Simulation summary

Within DFT-HSE06, MgBa2P2 (space group Cmc21, No. 36) is found to have a calculated min. direct gap of 1.80 eV and a calculated Eg (with SOC) of 1.56 eV. Mo3S3Se2Te (space group Cm, No. 8) (+1.5% (001) biaxial strain, out-of-plane dimension fixed) was studied in r2SCAN+D3(BJ), where its lowest optical phonon frequency at Γ (imaginary shown as negative) equals 93.17 cm-1. A neutral missing Bi atom in BiAs3 (space group R-3m, No. 166) (arsenic-rich, 32 atoms/cell) was studied in DFT-HSE06 (remark: doubtful: it includes the strain energy of another functional's geometry), where its defect formation enthalpy ΔHf equals 1.4 eV. Within DFT-r2SCAN, LaIr4Se8 (space group R-3m) is found to have a DOS at EF with SOC of 0.56 per eV per atom. Within r2SCAN+rVV10, AgLaOS (001)/Pb2ZrTiO6 (110) [perovskite (100)] is found to have an ideal work of separation (W_sep) of 1.27 J/m^2 and a shortest interatomic distance across the interface of 2.40 Å. Within DFT-r2SCAN, WNi6Ir (space group Fmmm) is found to have a DOS at EF with SOC of 0.90 per eV per atom and a cohesive energy per atom with spin-orbit coupling (SOC) of 5.17 eV/atom. Within DFT-r2SCAN, Sc2NiPt (space group P4/mmm) is found to have a cell volume per atom of 17 Å3/atom. GaAl3PAs3 (space group R3m, No. 160) was studied in DFT-PBEsol, where its compression modulus equals 75 GPa. Within r2SCAN+DMFT at 600 K with a fixed double counting, paramagnetic, Fe5Co4Ge (space group R-3m) (double counting: fixed, bands: r2scan, kelvin: 600) is found to have a band gap of the paramagnetic state from DMFT of 0.0 eV, a maximum single-axis long-lived local moment of the paramagnetic phase from DMFT of 2.43 μB and a highest DMFT-calculated instantaneous local moment along the quantization axis of 2.68 μB. Within DFT-r2SCAN, RhRuPuLi (space group F-43m, No. 216) is found to have an unscreened Drude plasma energy of 3.11 eV, a first (lowest) plasmon energy of 12.12 eV, an αs (opaque sample) of 42 %, a visible transmittance T_vis at a film thickness of 10 nm of 13 % and a mean imaginary part of the interband dielectric function from 800 to 2500 nm of 38. Within DFT-r2SCAN, GaZn2Y (space group P63/mmc, No. 194) is found to have a calculated Eg of 0.0 eV. Within r2SCAN+rVV10, TaBa2As3 (space group Pnma, No. 62) is found to have a compression modulus of 44 GPa. Within DFT-PBEsol, Sb substituting for P (site 2 of 2) in CaP (space group P-62m) (1 in 36) is found to have a substitution energy E_sub of 0.8 eV. Within r2SCAN+rVV10, Ag2NaSbS4 (space group I-42m, No. 121) is found to have a convex hull distance ΔE_hull of 46 meV per atom, a cohesive energy of 3.23 eV/atom, a density of 4.09 g/cm^3 and a spin-orbit-corrected formation energy per atom of -0.406 eV/atom. Within DFT-r2SCAN, Fe3Co2Ir (space group Cmmm) is found to have a total magnetic moment per atom of 2.3 μB/atom. Within DFT-r2SCAN, InTi4N2S (space group P-6m2, No. 187) is found to have a heat of formation of -1.5 eV/atom. NbN (100)/1L HfS2 was studied in r2SCAN+rVV10, where its work of separation without relaxation equals 1.63 J/m^2, its interface distance d equals 2.59 Å, its WF of the contact equals 3.14 eV and its vacuum level shift on adding the 2D layer equals 1.85 eV. Within DFT-r2SCAN, V5W4Pd (space group P4/mmm) is found to have a compression modulus of 236 GPa. Within DFT-HSE06, SiSe2 (space group P21/c) is found to have a calculated Eg of 3.1 eV. In experiments on SiSe2 (phase not stated), the band gap is 2.4 eV. Within PET-MAD-S 1.6 (machine-learned potential), Ga5N4As (space group R3m) is found to have a cell volume per atom of 13 Å3/atom. the NiAl (110)–Ca-terminated CaTiO3 (010) interface was studied in r2SCAN+rVV10 with HSE06 band edges, where its electron barrier height equals 0.44 eV. Within r2SCAN+rVV10, CdAg3Na3Br8 (space group R-3m, No. 166) is found to have a convex hull distance ΔE_hull of 14 meV per atom, a cohesive energy of 2.83 eV/atom and a density of 4.87 g/cm^3. PtRhRuW (space group Pmmm, No. 47) was studied in DFT-r2SCAN, where its DOS at EF with SOC equals 0.78 per eV per atom and its cohesive energy per atom with spin-orbit coupling (SOC) equals 6.21 eV/atom. Within DFT-r2SCAN, Pt3IrRh12 (space group P4/mmm, No. 123) is found to have a shortest Rh–Ir distance of 2.68 Å, a Rh–Rh nearest-neighbor distance of 2.68 Å and a shortest Rh–Pt distance of 2.71 Å.